PET-OMat-S+D3(BJ) (machine-learned potential) gives rhombohedral ordered In0.5Al0.5Sb in R3m a cell volume (hexagonal axes, 12 atoms) of 383.7 Å³ and a volume per atom of 31.97 Å³.
DFT-PBEsol predicts that trigonal RbK2I3 in P-3m1 has a volume of the conventional unit cell (Z = 1) of 268.7 Å³.